| Compound | Symmetry | Case | Functional | Remark | Result |
|---|---|---|---|---|---|
| Ca₂MnO₃ | #164 | - | HSE06 | - | shear modulus (Hill average) 66.66 GPa; Young's modulus (Hill average) 170.4 GPa; elastic constant C11 224.1 GPa; elastic constant C12 91.90 GPa; elastic constant C13 71.88 GPa; elastic constant C33 232.3 GPa |
| Y₂Ga₂Sn | #127 | - | r²SCAN | - | absorption of a small sphere in water (400 to 700 nm) 14 μm²/μm³; absorption of a small sphere in water (700 to 1350 nm) 4.7 μm²/μm³ |
| Rb₂Sc₂Bi₂S | #139 | - | r2SCAN+rVV10 | - | energy of formation -1.15 eV/atom |
| RbScGa₂Cl₆ | #146 | - | r2SCAN+rVV10 | - | field gradient Vzz (Rb) 3.00 ×10²¹ V/m²; field gradient's asymmetry (Rb) 0.00; quadrupole coupling size (Rb) 9.67 MHz; highest NQR line (Rb) 4.84 MHz; field gradient Vzz (Sc) -0.127 ×10²¹ V/m²; field gradient's asymmetry (Sc) 0.00 |
| Sc5NiGa4 | P4/mmm | - | r²SCAN | - | electrons per atom (filled shells, Sc 3d) 1.9; band centre from the Fermi level (filled shells, Sc 3d) -2.01 eV; electrons per atom (filled shells, Ni 3d) 8.8; band centre from the Fermi level (filled shells, Ni 3d) -2.11 eV; electrons per atom (filled shells, Ga 4s) 1.2; band centre from the Fermi level (filled shells, Ga 4s) -6.77 eV |
| Ti₄MoC₅ | #166 | - | r²SCAN | - | plasma frequency 3.73 eV; rms Fermi velocity 5.14 ×10⁵ m/s; resistivity times mean free path 19.4 ×10⁻¹⁶ Ω m²; lowest plasma frequency 3.46 eV; highest plasma frequency 3.86 eV; resistivity times mean free path along best axis 17.7 ×10⁻¹⁶ Ω m² |
| CuCo(PO₄)₂ | #11 | - | r2SCAN+U | - | energy of formation -1.78 eV/atom |
| Mg2SnF6 | P-31m | electrons | r2SCAN + SOC | - | Seebeck coefficient at 300 K (doping 1e+18 per cm³) -525 μV/K; Seebeck coefficient at 300 K (doping 1e+19 per cm³) -335 μV/K; Seebeck coefficient at 300 K (doping 1e+20 per cm³) -187 μV/K; Seebeck coefficient at 300 K (doping 1e+21 per cm³) -74 μV/K |
| LaGaSe2 | Pm | (110) surface | r²SCAN | may be polar | surface energy 0.62 J/m2 |
| P4̄m2 AlGaAs₂(112) [zincblende (110)]/I4̄2d CdSiAs₂(110) stack, fit 3 | - | - | r2SCAN+rVV10 | - | work of separation 1.61 J/m²; shortest distance across 2.40 Å; interface dipole 0.08 eV |
| ZrV₂O₆ | #8 | - | r2SCAN+U | - | shear modulus 75.4 GPa; Young's modulus 196 GPa; Poisson ratio 0.30; density 4.72 g/cm³; hydrostatic bulk modulus 160 GPa; universal anisotropy index 0.80 |
| Ga₂Al₃ | #166 | - | r²SCAN | - | mean Bader basin volume (Ga) 18.4 Å³; mean Bader basin volume (Al) 15.1 Å³ |
| In₄AsSb₃ | #115 | - | r²SCAN | - | volume 33.5 Å³/atom |
| RaSrEuSbO₆ | #15 | - | r²SCAN | - | volume 15.2 Å³/atom |
| MoPt₁₂Zn₃ | #123 | - | r²SCAN | - | magnetisation 0.027 T; spin polarisation at Fermi level 7 % |
| Sr₃Ga₉Al₂ | #71 | - | r²SCAN | - | interband ε2 (0.5 eV) 81; interband ε2 (0.75 eV) 42; interband ε2 (1 eV) 30; interband ε2 (1.25 eV) 26; interband ε2 (1.5 eV) 26; interband ε2 (2 eV) 31 |
| Rb₂AgAu₃I₈ | #15 | - | r2SCAN+rVV10 shifted to the HSE06 gap | - | refractive index at long wavelengths 2.70; electronic permittivity 7.29; refractive index at 589 nm 2.07; birefringence at long wavelengths 0.482; birefringence at 589 nm 0.442; onset of direct absorption at 1 per μm 1.15 eV |
| Co₂Mn₃O₈ | #31 | (100) slab, O termination above O (out of MnO), Mn (out of MnO) and Co₂MnO₄, from the bulk band edges | r2SCAN+U | - | surface electron affinity 4.33 eV |
| CsV(SO4)2 | R-3 | - | r2SCAN+U | - | net moment 0.17 μB/atom |
| Ga₅PBi₃Sb | #44 | - | LDA | - | density of states within about 0.2 eV of the Fermi level 0.080 states/eV per atom |
| KAcN₂H₂ | #8 | - | r²SCAN | - | energy of formation -0.74 eV/atom |
| CaPdF₅ | #15 | - | HSE06 | - | computed least direct gap 3.00 eV |
| Zn₂GaAl | #12 | - | r²SCAN | doubtful: the k-mesh, or the interpolation on it, may be too coarse | density of states within about 0.2 eV of the Fermi level 0.264 states/eV per atom; mean Fermi velocity 14.75 10⁵ m/s |
| Pd₆AuSn₂ | #12 | - | r²SCAN | - | electrons per atom (filled shells, Pd 4d) 9.4; band centre from the Fermi level (filled shells, Pd 4d) -2.80 eV; electrons per atom (filled shells, Au 5d) 9.7; band centre from the Fermi level (filled shells, Au 5d) -4.54 eV; electrons per atom (filled shells, Sn 5s) 1.4; band centre from the Fermi level (filled shells, Sn 5s) -8.17 eV |
| KSi₂P₃ | #15 | interstitial phosphorus | r2SCAN with HSE06 band edges | - | transition level above valence band (+1/0) 1.48 eV; transition level below conduction band (+1/0) 0.20 eV; transition level above valence band (0/-1) 1.57 eV; transition level below conduction band (0/-1) 0.11 eV |
| Y₃MnAl₃Ge₂ | #189 | - | SevenNet-0 (machine-learned potential) | - | volume 19.8 Å³/atom |
| Sc₂CoGe₂ | #12 | - | r²SCAN | - | bulk modulus 111 GPa |
| Zr₂NiSb | #11 | - | r²SCAN | - | quadrupole coupling size (Sb) 29.9 MHz; highest NQR line (Sb) 8.10 MHz |
| teepleite (Na₂[B(OH)₄]Cl) | - | - | r²SCAN | - | quadrupole coupling size (H) 0.283 MHz; highest NQR line (H) 0.218 MHz; field gradient Vzz (B) 0.14 ×10²¹ V/m²; field gradient's asymmetry (B) 0.00; quadrupole coupling size (B) 0.138 MHz; highest NQR line (B) 0.069 MHz |
| CrNi₄ | #87 | - | r²SCAN | - | field gradient Vzz (Cr) -0.56 ×10²¹ V/m²; field gradient's asymmetry (Cr) 0.00; quadrupole coupling size (Cr) 2.04 MHz; highest NQR line (Cr) 1.02 MHz; field gradient Vzz (Ni) 1.82 ×10²¹ V/m²; field gradient's asymmetry (Ni) 0.66 |
| SrPbCu₄O₄ | #13 | - | r2SCAN+U | - | energy of formation -1.20 eV/atom |
| Ba₂ScO₃F | #129 | - | r²SCAN | - | bulk over shear modulus 2.13; longitudinal sound speed 5.22 km/s; transverse sound speed 2.80 km/s; mean sound speed 3.13 km/s; Debye temperature 364 K; minimum lattice thermal conductivity 0.92 W/(m K) |